TaMo4N5 in Amm2 by DFT-r2SCAN -> electron-phonon resistivity at 300 K 47 μΩ-cm
Mg2TiRh4In in P4/mmm by DFT-PBEsol -> electron-phonon resistivity at 300 K 7 μΩ-cm
Y2AgIn in Fm-3m by DFT-r2SCAN -> electron-phonon resistivity at 300 K 57 μΩ-cm
HfNb5Mo6 in P-3m1 by DFT-r2SCAN -> electron-phonon resistivity at 300 K 8 μΩ-cm
WRu in Cmmm by DFT-PBEsol -> electron-phonon resistivity at 300 K 15 μΩ-cm
Sc3C in R-3c, on the lattice of Sc3O by DFT-PBEsol (remark: doubtful) -> electron-phonon resistivity at 300 K 129 μΩ-cm
Fe2Ir in Cmcm by DFT-PBEsol -> electron-phonon resistivity at 300 K 19 μΩ-cm